Simulation summary

AMSET without the carriers' screening of phonons (r2SCAN's bands fitted to HSE06's, with spin-orbit coupling) predicts that Ir2PtCs2Te6 (space group No. 162) (temperature: 300, bands: hse06, carriers: holes, doping: 19) has a thermoelectric power from AMSET for 10¹⁹ holes/cm³ at 300 K of 331 μV K⁻¹, a peak thermoelectric power factor (PF) for holes calculated with AMSET at 300 K of 6.3 μW/(cm K²), a maximum p-type power factor along the best axis at 300 K from AMSET of 9.4 μW/(cm K²), a thermoelectric power factor (PF) anisotropy ratio, best/worst axis, with hole doping optimized for the best axis (AMSET, T = 300 K) of 184.8 and a ZT_max (p-type, T = 300 K, κph assumed) of 0.16.
HSE06 hybrid DFT gives AgCu2SiF8 (space group P-1) a computed band gap of 0.7 eV.
r2SCAN meta-GGA predicts that SnZnAg5 (space group No. 123) has an ωp of 7.42 eV, a root-mean-square Fermi velocity of 11.0 ×10⁵ m/s, a ρ0λ product of 10.1 ×10⁻¹⁶ Ω m², a smallest principal plasma frequency of 6.77 eV, a largest principal plasma frequency of 7.73 eV and a resistivity–mean free path product along the best axis of 9.28 ×10⁻¹⁶ Ω m².
r2SCAN meta-GGA predicts that Ga2Pt2La (space group No. 139) has a PDOS(EF) of lanthanum 5d orbitals per eV per atom of La of 0.81, a PDOS(EF) of lanthanum 4f orbitals per eV per atom of La of 0.095, a PDOS(EF) of platinum 5d orbitals per eV per atom of Pt of 0.50, a PDOS(EF) of gallium 4s orbitals per eV per atom of Ga of 0.048 and a PDOS(EF) of gallium 4p orbitals per eV per atom of Ga of 0.44.
HSEsol gives Ru5NiCu4 (space group P3m1) a net spin moment of 0.4 μ_B/atom.
r2SCAN+rVV10 gives Na3PoS2 (space group No. 72) an EFG Vzz (Po) of -212 ×10²¹ V/m², an asymmetry parameter of the electric field gradient at Po of 0.46, an EFG Vzz (S) of 8.91 ×10²¹ V/m², an asymmetry parameter of the electric field gradient at S of 0.02, an unsigned quadrupole coupling constant (QCC) of S of 15.0 MHz and a highest-frequency S NQR line of 7.48 MHz.
BSE on r2SCAN gives SiSF8 (space group No. 160) a sulfur K-edge XANES linear dichroic signal of 2.12 Mb and a redshift of the first sulfur K-edge peak from the conduction band onset by the Bethe-Salpeter equation of 8.0 eV.
r2SCAN meta-GGA predicts that InBN2 (space group No. 115) has a volume per atom of 10 A^3/atom.
r2SCAN meta-GGA gives an As-for-Ge substitution adjacent to a Sb-for-Ge substitution in rutile germanium(IV) oxide an E_bind (positive if bound) for As_Ge^1+ + Sb_Ge^1+ -> (As_Ge–Sb_Ge)^2+ of -0.34 eV and an E_bind (positive if bound) for As_Ge^1- + Sb_Ge^1+ -> (As_Ge–Sb_Ge)^0 of 0.46 eV.
r2SCAN+rVV10 gives Sc3ZrBi4 (space group Cmmm) a color coordinate L* of 74, a CIELAB a* of 1, a color parameter b* of 0.00 and a chroma C* of 1.
r2SCAN meta-GGA gives Sr2MgZn4Sn3 (space group P-4m2) an imaginary part of the interband dielectric function at 3 eV of 21 and an imaginary part of the interband dielectric function at 5 eV of 4.8.
r2SCAN meta-GGA predicts that the (20-3) surface of NiRhB (space group C2/m) (no spin) has a surface energy per unit area of 2.1 J m⁻².
r2SCAN+U predicts that CrAgF4 (space group No. 14) has a computed direct band gap of 1.91 eV.
r2SCAN+rVV10 gives HgBrF5 (space group No. 15) an energy above the ground-state hull of 35 meV per atom, a cohesive energy Ec of 2.18 eV/atom, a theoretical density of 6.49 g/cc and a ΔEf with SOC of -1.216 eV/atom.
r2SCAN+U gives NiScTeO6 (space group P42nm) a net spin moment of 0.0 μ_B/atom.
r2SCAN meta-GGA predicts that Ga4PdRh2Sr (space group No. 166) has an EFG Vzz (Sr) of 0.65 ×10²¹ V/m², an asymmetry parameter of the electric field gradient at Sr of 0.00, an unsigned quadrupole coupling constant (QCC) of Sr of 4.76 MHz and a highest-frequency Sr NQR line of 0.793 MHz.
r2SCAN+rVV10 predicts that SnK2As2S6 (space group No. 147) has a ratio of bulk to shear moduli (K/G) of 1.86, a speed of sound (longitudinal) of 4.31 km s⁻¹, a transverse speed of sound of 2.41 km s⁻¹, a mean sound speed of 2.68 km s⁻¹, a Debye characteristic temperature of 273 K and a glass limit of κ_lat of 0.59 W m-1 K-1.
r2SCAN meta-GGA gives double perovskite RuLa2LiO6 (evaluated at temperature T = 300 K) a median phonon MFP for thermal transport of 43 nm, a median group speed of heat-conducting phonon modes of 2.8 km s⁻¹ and a median τ of heat-carrying phonons of 14 ps.
r2SCAN+rVV10 predicts that C6H14CuN2O6 (space group No. 4) has an elastic tensor component C46 of -0.4 GPa.
EAM (force field) gives NiPd6Co2 (space group No. 69) (-1.5% equibiaxial strain in (001)) a volume per atom of 14 A^3/atom.
r2SCAN meta-GGA predicts that Y4AlN3 (space group P63/mmc) has a reflectance at a wavelength of 450 nm of 27 %, a reflectance at a wavelength of 550 nm of 28 %, a reflectance at a wavelength of 633 nm of 33 % and a reflectance at a wavelength of 650 nm of 34 %.
HSE06 hybrid DFT gives ordered Ba0.5Ca0.5As (space group No. 187) a unit-cell edge length a of 4.779 angstrom, a cell parameter along the c axis of 6.370 angstrom, a theoretical density of 4.312 g/cc, a mean NN distance of 2.862 angstrom, a smallest first-neighbour distance of arsenic of 2.526 angstrom and a longest As bond length in the first coordination shell of 2.526 angstrom.
r2SCAN+U gives CsFePO4 (space group P21) an E_f of -2.3 eV/atom.
r2SCAN meta-GGA gives Zr4ZnP (space group P4/mcc) an elastic tensor component C11 of 195 GPa, an elastic tensor component C12 of 77.8 GPa, an elastic tensor component C13 of 93.7 GPa, an elastic tensor component C33 of 173 GPa, an elastic tensor component C44 of 89.8 GPa and an elastic tensor component C66 of 59.3 GPa.
r2SCAN+rVV10 gives Cs5Re3S7 (space group Cm) an energy above the ground-state hull of 0.0 meV per atom, a cohesive energy Ec of 4.38 eV/atom, a theoretical density of 5.26 g/cc and a ΔEf with SOC of -1.071 eV/atom.
r2SCAN meta-GGA gives Y3Zn3Ge (space group Imm2) an elastic tensor component C44 of 50.2 GPa, an elastic tensor component C55 of 42.1 GPa and an elastic tensor component C66 of 59.1 GPa.
HSE12s gives AgRh2La2 (space group No. 10) (-2.4% equibiaxial strain in (001)) an average DOS within approximately ±0.2 eV of the Fermi level of 0.477 states/eV per atom.
r2SCAN + SOC predicts that GeAs4Se7 (space group No. 164) (remark: The undoped crystal's own electrons and holes change the coefficient by 10 μV/K or more up to 10¹⁹ per cm³ at 600 K and up to 10²⁰ at 900 K, and the second set's often at heavier doping and lower temperature too. Those values, of which some even have their sign reversed, hang on the gap, and on giving electrons and holes the same relaxation time. r2SCAN usually makes a gap too narrow. HSE06 gives these bands a gap of 0.66 eV) has an electrical conductivity per relaxation time σ/τ of the undoped material at 300 K of 0.00040 ×10¹⁸ per Ω m s, an electrical conductivity per relaxation time σ/τ of the undoped material at 600 K of 0.087 ×10¹⁸ per Ω m s and an electrical conductivity per relaxation time σ/τ of the undoped material at 900 K of 0.61 ×10¹⁸ per Ω m s.
r2SCAN meta-GGA gives Cu3Tm2KSe5 (space group No. 63) a bulk modulus B0 of 52 GPa.
r2SCAN meta-GGA predicts that a Sb-for-Sn substitution in SnFeNb6 (space group No. 200) (substituted fraction x = 1/4) has a spin polarization near EF of 20.04 %, a total magnetic moment per cell of 5.997 μ_B and a maximum local spin moment of 2.695 μ_B.
r2SCAN meta-GGA predicts that Ni3C (space group P6322) has an EFG Vzz (Ni) of 3.90 ×10²¹ V/m², an asymmetry parameter of the electric field gradient at Ni of 0.39, an unsigned quadrupole coupling constant (QCC) of Ni of 15.3 MHz, a highest-frequency Ni NQR line of 7.84 MHz, an EFG Vzz (C) of 0.21 ×10²¹ V/m² and an asymmetry parameter of the electric field gradient at C of 0.00.
r2SCAN meta-GGA gives Rh4NbSc3 (space group No. 123) a PDOS(EF) of scandium 3d orbitals per eV per atom of Sc of 0.26, a PDOS(EF) of niobium 4d orbitals per eV per atom of Nb of 1.66 and a PDOS(EF) of rhodium 4d orbitals per eV per atom of Rh of 0.44.